{"compound": "CrPdAl2", "space_group": "P4/mmm, #123", "method": "r2SCAN", "interband contribution to ε2 at 0.5 eV": 39, "interband contribution to ε2 at 0.75 eV": 25, "interband contribution to ε2 at 1 eV": 17, "interband contribution to ε2 at 1.25 eV": 15, "interband contribution to ε2 at 1.5 eV": 16, "interband contribution to ε2 at 2 eV": 16}
{"compound": "Sc6Sn2CN", "space_group": "P4/mmm, #123", "method": "r2SCAN", "electron occupation of the 2p subshell per carbon atom": 3.5, "centroid of the occupied C 2p PDOS (EF = 0) [eV]": -3.01, "electron occupation of the 2p subshell per nitrogen atom": 4.3, "centroid of the occupied N 2p PDOS (EF = 0) [eV]": -4.68}
{"compound": "ZnZr2F11", "space_group": "C2/c, #15", "method": "r2SCAN", "Zn–F nearest-neighbor distance [angstrom]": 2.01, "Zr–F nearest-neighbor distance [angstrom]": 2.01, "smallest fluorine–fluorine separation d_min [angstrom]": 2.12}
{"compound": "silicon(IV) selenide (SiSe2)", "space_group": "P21/c, #14", "system": "Mn-on-Si substitution (MnSi), Wyck. 4e, frac. coords 0.34 0.15 0.72, defect's lowest-energy growth limit", "method": "r2SCAN+rVV10 with HSE06 band edges", "formation energy at the VBM for charge state -1 [eV]": 2.32, "formation energy at the VBM for charge state -2 [eV]": 4.67}
{"compound": "La5In4Al", "space_group": "P4/mmm, #123", "method": "r2SCAN", "C_abs/V of a small sphere in water (400–700 nm) [μm²/μm³]": 17, "C_abs/V of a small sphere in water (700–1350 nm) [μm²/μm³]": 3.8}
{"compound": "Na2Ag2CaCl6", "space_group": "C2/m, #12", "method": "r2SCAN+rVV10", "hole effective mass at 11° from the c axis [m_e]": 2.6, "hole effective mass along [010] [m_e]": 8.5, "hole effective mass mh* at 11° from the (100) normal [m_e]": 9.9}
{"compound": "tantalum(III) nitride (TaN)", "space_group": "I41md, #109", "system": "conduction-band electrons", "method": "r2SCAN + spin-orbit coupling", "remark": "The undoped crystal's own electrons and holes change the coefficient by 10 μV/K or more up to 10¹⁸ per cm³ at 600 K and up to 10¹⁹ at 900 K, and the second set's often at heavier doping and lower temperature too. Those values, of which some even have their sign reversed, hang on the gap, and on giving electrons and holes the same relaxation time. r2SCAN usually makes a gap too narrow. HSE06 gives these bands a gap of 0.75 eV", "maximum PF/τ at room temperature [×10¹⁰ W/(m K² s)]": 22, "maximum PF/τ at 600 K [×10¹⁰ W/(m K² s)]": 79, "maximum PF/τ at 900 K [×10¹⁰ W/(m K² s)]": 140}
{"compound": "HfSeS/HfS2 heterobilayer", "method": "HSE06 with r2SCAN's spin-orbit shift", "theoretical energy gap of HfS2 [eV]": 2.007, "theoretical energy gap of HfSeS [eV]": 1.411}